Simulation summary

InAuLi (space group P63/mmc); r2SCAN; bulk modulus: 68 GPa
GaHg2AgSe4 (space group I-42m); r²SCAN+rVV10; nearest neighbours (Ga–Se): 2.41 Å; nearest neighbours (Ag–Se): 2.64 Å; nearest neighbours (Hg–Se): 2.66 Å
Ir2LaSi2N (space group I4/mmm); r2SCAN; plasma frequency: 4.15 eV; rms Fermi velocity: 5.95 ×10⁵ m/s; resistivity times mean free path: 17.9 ×10⁻¹⁶ Ω m²; lowest plasma frequency: 3.94 eV; highest plasma frequency: 4.52 eV; resistivity times mean free path along best axis: 17.9 ×10⁻¹⁶ Ω m²
InZnAu4Mg2 (space group R-3m); r2SCAN; absorption of a small sphere in water (400 to 700 nm): 8.4 μm²/μm³; absorption of a small sphere in water (700 to 1350 nm): 2.7 μm²/μm³
CaAgBi (space group P63mc), Ag vacancy, in the growth that favours it most; r²SCAN+rVV10 with HSE06 band edges (remark: Its formation energy is below zero at every Fermi level, so either the crystal takes up this defect in bulk, or a competing phase that would limit it isn't listed); formation energy with Fermi level in mid gap: -0.44 eV
NbInF5 (space group Imma); r2SCAN; magnetic moment: 0.0 μB per atom
NbHf4C5 (space group R-3m); r2SCAN; plasma frequency: 4.07 eV; rms Fermi velocity: 6.09 ×10⁵ m/s; resistivity times mean free path: 18.6 ×10⁻¹⁶ Ω m²; lowest plasma frequency: 3.68 eV; highest plasma frequency: 4.25 eV; resistivity times mean free path along best axis: 16.9 ×10⁻¹⁶ Ω m²
amorphous Si0.95H0.05 (density 2.381 g/cm³); r²SCAN+rVV10 (remark: a learned potential made the glass; this method failed its lab check; its conductivities tend to be low); Allen-Feldman thermal conductivity (100 K): 0.463 W/(m K); Allen-Feldman thermal conductivity (150 K): 0.609 W/(m K); Allen-Feldman thermal conductivity (200 K): 0.692 W/(m K); Allen-Feldman thermal conductivity (250 K): 0.742 W/(m K); Allen-Feldman thermal conductivity (400 K): 0.808 W/(m K); Allen-Feldman thermal conductivity (500 K): 0.826 W/(m K)
ordered GeTe0.25Se0.75(010) slab (space group Pmn21), top layer 2 Ge, then 2 Se; r²SCAN+rVV10; tensile surface stress averaged over directions: 0.2 N/m
Zr4CoBi (space group P21/m); r2SCAN; absorption of a small sphere in water (400 to 700 nm): 12 μm²/μm³; absorption of a small sphere in water (700 to 1350 nm): 4.4 μm²/μm³
Eu3SbO6 (space group R-3); r2SCAN; states at the Fermi level per eV per atom of its element (Eu 5d): 0.036; states at the Fermi level per eV per atom of its element (Eu 4f): 3.82; states at the Fermi level per eV per atom of its element (Sb 5s): 0.004; states at the Fermi level per eV per atom of its element (Sb 5p): 0.006; states at the Fermi level per eV per atom of its element (O 2p): 0.061
CrYTeO6 (space group P-31c); r²SCAN+U; bulk modulus: 162 GPa